With rVV10, we obtain for β-Na2S2 [P63/mmc] a unit-cell volume (Z = 2) of 175.2 Å³.